[r²SCAN] Nb2Co (space group I4/mcm), elements: metals: formation energy E_f of the most favorable swap defect between two different elements = 2.51 eV
[r²SCAN] sulvanite Cu3VS4 (space group P-43m), elements: metals: formation energy E_f of the most favorable swap defect between two different elements = 2.85 eV
[r²SCAN+rVV10] Ca2BeSb2 (space group I-42d), elements: metals (remark: another defect is cheaper): formation energy E_f of the most favorable swap defect between two different elements = 3.93 eV
[r²SCAN+rVV10] orthorhombic W3TeS5 (space group Cmc21, orthorhombic): formation energy E_f of the most favorable swap defect between two different elements = 8.60 eV
[r²SCAN] rhombohedral Pr3SbSe3 (space group R3c, rhombohedral), elements: metals (remark: another defect is cheaper): formation energy E_f of the most favorable swap defect between two different elements = 6.14 eV
[r²SCAN] TiCo6P4 (space group P-6m2): formation energy E_f of the most favorable swap defect between two different elements = 1.83 eV
[r²SCAN] hexagonal Gd5Pb3 (space group P63/mcm, hexagonal) (remark: another defect is cheaper): formation energy E_f of the most favorable swap defect between two different elements = 3.02 eV